Computed values

At the PBEsol level, YNiIn (C2/m) shows a unit cell volume of 241.2 Å³ and a number of atoms in the cell of 12.

According to PBEsol, YMn6Ge6 (P6/mmm, #191) has a cell volume V of 181.0 Å³ and a number of formula units Z of 1.

According to rigid-ion Morse (force field), BaSrTiSnO6 (I-4, #82) (remark: doubtful) has a volume of the unit cell (Z = 2) of 261.6 Å³.

According to r2SCAN, Ga2Te5 (digallium pentatelluride) (I4/m, #87) has a volume of the unit cell (14 atoms) of 458.4 Å³.

According to MACE-MPA-0 (machine-learned potential), Ca4AsP11 (P1) has a unit cell volume of 363.7 Å³ and a number of formula units Z of 1.

According to MACE-MPA-0 (machine-learned potential), Cd4Sn2SiGeO12 (R-3, #148) has a unit cell volume (hexagonal axes, 60 atoms) of 680.8 Å³ and a volume per atom of 11.35 Å³.

According to PET-OMat-S (machine-learned potential), Mo3Ag (Pm-3n) has a unit cell volume of 128.2 Å³ and a number of atoms in the cell of 8.

At the PET-OMat-S+D3(BJ) (machine-learned potential) level, Zn2SeS (P-4m2) shows a cell volume of 84.07 Å³ and a number of formula units Z of 1.

At the r2SCAN level, ZrSi3O8 (P-4m2) shows a volume of the unit cell of 238.2 Å³ and a number of atoms in the cell of 12.

At the r2SCAN+rVV10 level, Ge2Te3 (P-31m, #162) shows a unit cell volume of 296.2 Å³ and a number of formula units Z of 2.

According to r2SCAN, HoFeCo (Imma) has a unit cell volume (Z = 4) of 188.3 Å³.

According to r2SCAN+rVV10, Sn4Se3S5 (Cm, #8) has a unit cell volume of 586.8 Å³ and a number of formula units Z of 2.

At the revPBE+D3 level, Li (Im-3m) shows a cell volume (2 atoms) of 34.76 Å³.

According to HSE06, BaGa2B2O7 (R32) has a volume of the conventional unit cell (hexagonal axes) of 564.1 Å³ and a number of atoms in the cell of 36.

At the r2SCAN level, LiCdPO4 (I-4) shows a conventional cell volume of 184.7 Å³ and a number of atoms in the cell of 14.

At the r2SCAN level, Y2ZnS4 (Fd-3m) shows a conventional cell volume of 1322 Å³, a number of formula units Z of 8 and a volume per atom of 23.60 Å³.

At the MACE-MPA-0 (machine-learned potential) level, In3SbTe2 (IST) (Immm, #71) shows a conventional cell volume (12 atoms) of 360.3 Å³.

At the r2SCAN level, LaYSiSe (R3m, #160) shows a conventional cell volume (hexagonal axes) of 328.8 Å³ and a number of formula units Z of 3.

At the PET-OMat-S (machine-learned potential) level, Li2Ag2Cl3Br (R3m, #160) shows a unit cell volume (hexagonal axes, 24 atoms) of 495.4 Å³.

At the LDA level, B20 cobalt monogermanide (P213, #198) shows a unit cell volume of 93.85 Å³ and a number of formula units Z of 4.

At the r2SCAN level, SrTi(AsO4)2 (P-3, #147) shows a unit cell volume (Z = 1) of 162.0 Å³.

At the r2SCAN level, YPaRh2 (Fm-3m, #225) shows a conventional cell volume of 323.4 Å³ and a number of atoms in the cell of 16.

According to HSE06, Sc3S4 (I4/mmm) has a unit cell volume of 273.3 Å³ and a number of formula units Z of 2.

According to PBE+U, Fe6CdO8 (I4/m, #87) has a conventional cell volume (Z = 2) of 335.7 Å³.

According to r2SCAN, MnPd5Cd2 (C2/m, #12) has a unit cell volume (32 atoms) of 509.4 Å³ and a volume per atom of 15.92 Å³.

At the r2SCAN level, La6CoSn2 (Fm-3m, #225) shows a cell volume V (Z = 4) of 1114 Å³ and a volume per atom of 30.95 Å³.

At the PBEsol level, PbGeTe6 (P4/mmm, #123) shows a volume of the unit cell of 245.2 Å³, a number of atoms in the cell of 8 and a volume per atom of 30.65 Å³.

According to PBEsol, In5GaSb5As (P3m1, #156) has a unit-cell volume of 390.9 Å³ and a number of atoms in the cell of 12.

At the PBE level, Zr4Co2In5 (P2/m, #10) shows a unit cell volume (11 atoms) of 226.3 Å³ and a volume per atom of 20.57 Å³.

According to PBEsol, CsMnCl3 (cesium manganese trichloride) (R-3m, #166) (remark: not the ground state) has a unit-cell volume (hexagonal axes, 45 atoms) of 1211 Å³ and a volume per atom of 26.91 Å³.

At the PBEsol level, CsKS (P42/mmc, #131) shows a unit-cell volume (6 atoms) of 232.6 Å³.

At the r2SCAN+rVV10 level, PdTa2O7 (Pnna, #52) shows a volume of the conventional unit cell (40 atoms) of 456.8 Å³.